{"compound": "a-Ga2O3", "system": "Ag_i", "method": "HSE06", "remark": "this method missed its lab check; a learned potential made the glass; only 2 of 6 sites gave a value", "std. dev. over sites, vertical level vs. VBM, +2 → +3 [eV]": 0.38}
{"compound": "a-Si2N2O", "system": "Mn_Si", "method": "HSE06", "remark": "this method missed its lab check in oxides; a learned potential made the glass; only 2 of 6 sites gave a value", "std. dev. over sites, vertical level vs. VBM, 0 → +1 [eV]": 0.04}